{"compound": "MgAg2Al2", "space_group": "C2/m", "method": "r²SCAN", "min. Ag–1NN distance [angstrom]": 2.654, "longest Ag bond length in the first coordination shell [angstrom]": 3.038}